Q: What does r²SCAN+rVV10 give for trigonal Li3Cr3V2S8 (lithium chromium vanadium sulfide) (space group P-3m1)?
A: The maximum magnetic moment on an individual atom is 2.72 μB, the magnetic polarization J is 0.43 T and the ferromagnetic stabilization energy relative to the lowest competing magnetic order is -107 meV per magnetic atom.

Task: estimate the PBEsol result for zinc-blende AlAs (space group F-43m) (uniaxial strain ∥ [111]: +0.5%).
Answer: unit-cell parameter a 5.679 Å, crystal density 3.695 g/cm^3, mean distance to the closest neighbouring atom 2.458 Å, minimum distance from As to its nearest neighbors 2.458 Å, distance from arsenic to the furthest atom in its first coordination sphere 2.463 Å and average lateral strain -0.106 %
Experimentally, unstrained AlAs (cubic, F-43m) has a = 5.66 Å (single crystal, 300 K). Experimentally, unstrained AlAs (zincblende, F-43m) has a density of 3.74 g/cm³ (300 K).

Q: What does PBEsol give for body-centered cubic Nb (P = 12 GPa)?
A: The unit-cell parameter a is 3.211 Å, the crystal density is 9.322 g/cm^3, the mean distance to the closest neighbouring atom is 2.781 Å, the minimum distance from Nb to its nearest neighbors is 2.781 Å, the distance from niobium to the furthest atom in its first coordination sphere is 2.781 Å and the dilatation ΔV/V is -5.698 %.
When Nb (bc cubic, Im-3m) at ambient pressure is measured, the density is 8.57 g/cm³ (293 K). When Nb (bcc, Im-3m) at ambient pressure is measured, a = 3.301 Å (298 K).

Q: What does a calculation of effective masses (r²SCAN on HSE06+D3's structure, without spin-orbit coupling) give for Ba3H4S5 (space group P-3m1)?
A: The hole effective mass in the lightest direction is 1.95 m0, the highest hole effective mass in any crystal direction is 11.63 m0, the energy separation to the next band at the valence band maximum is 0.00 eV, the smallest vertical gap to the next band up among states near the conduction band edge is 0.49 eV and the minimum VB1–VB2 splitting over states near the VBM is 0.00 eV.

Task: estimate the optB88-vdW result for tetragonal YRu2Si2 (yttrium ruthenium silicide) (space group I4/mmm).
Answer: formation energy from the elements -0.86 eV atom⁻¹

Q: What does PBEsol give for rhombohedral TiSiC2 (space group R3m) (+1.5% (0001) biaxial strain)?
A: The bulk modulus K is 174 GPa.

Task: estimate the PBE0 result for wurtzite GaN (space group P6_3mc).
Answer: calculated smallest direct gap 3.935 eV
In the lab, GaN (P63mc) shows a band gap of 3.5 eV (2H, 2 K, gap at Gamma).

Task: estimate the r²SCAN+U result for orthorhombic CaMn2O5 (calcium manganese oxide) (space group Cmcm).
Answer: crystal density 4.51 g/cm^3 and E_hull (compound itself excluded from the hull) 78 meV per atom